{"formula": "ordered VS₁.₅Se₀.₅", "sg": "P3m1", "xc": "DFT-LDA", "density of states within about 0.2 eV of the Fermi level [states/eV per atom]": 0.886, "spin polarisation near the Fermi level [%]": -13.61, "largest spin moment on one atom [μB]": 0.443}
{"formula": "Ca₇Au₃", "sg": "P6₃mc", "xc": "r²SCAN", "calculated band gap with spin-orbit coupling [eV]": 0.00}